Calculated properties

Calculations on Cu$_2$Ti$_3$V(PO$_4$)$_6$ in P1 with r2SCAN+U yield a cell volume V of 445.0 Å³ and a number of atoms in the cell of 36.
Calculations on Rb$_3$Cu$_2$MgCl$_9$ in P$\bar{3}$m1 with r2SCAN meta-GGA yield a cell volume V (15 atoms) of 356.2 Å³.
With DFT (PBE), we obtain for cubic SbNa$_3$ a cell volume V (16 atoms) of 426.6 Å³.
With PET-OMAD-S (machine-learned potential), we obtain for lonsdaleite (carbon) a cell volume V (4 atoms) of 22.56 Å³.
With PBE0, we obtain for LiFeCl$_4$ in Cmmm a cell volume V of 271.6 Å³, a number of atoms in the cell of 12 and a volume per atom of 22.63 Å³.
Calculations on Ca$_3$Bi$_2$O in Pbam with r2SCAN meta-GGA yield a cell volume V of 655.9 Å³, a number of atoms in the cell of 24 and a volume per atom of 27.33 Å³.
With r2SCAN meta-GGA, we obtain for NiCu$_2$Al$_3$ in P$\bar{3}$m1 a cell volume V (Z = 1) of 74.64 Å³.
With r2SCAN meta-GGA, we obtain for Pd10Au2In3Bi in Pmmm a cell volume V of 266.9 Å³, a number of formula units Z of 1 and a volume per atom of 16.68 Å³.
With PET-OMat-S (machine-learned potential), we obtain for Re2Pt2SnSb in R3m a cell volume V (hexagonal axes, 18 atoms) of 361.5 Å³.
Calculations on TaSi3CGe3 in Pmm2 with DFT (PBEsol) yield a cell volume V (8 atoms) of 150.0 Å³.
Calculations on stannite copper cadmium germanium selenide in I$\bar{4}$2m with r2SCAN meta-GGA yield a cell volume V of 369.3 Å³ and a number of formula units Z of 2.
With DFT-LDA, we obtain for MnCu$_5$P in P4/mmm a cell volume V (Z = 1) of 85.51 Å³.
With SevenNet-l3i5 (machine-learned potential), we obtain for Cd$_2$Y$_6$Ga$_3$Si in I4mm a cell volume V (24 atoms) of 571.1 Å³.
With PBEsol+D3, we obtain for Bi2InSe4Cl in C2/m a cell volume V of 403.2 Å³ and a number of formula units Z of 2.
With vdW-DF-cx, we obtain for K2InBr3 in Cmcm a cell volume V of 821.3 Å³ and a number of formula units Z of 4.
Calculations on Be$_2$Cd$_2$SeTe$_3$ in R3m with SCAN yield a cell volume V (hexagonal axes) of 644.1 Å³, a number of formula units Z of 3 and a volume per atom of 26.84 Å³.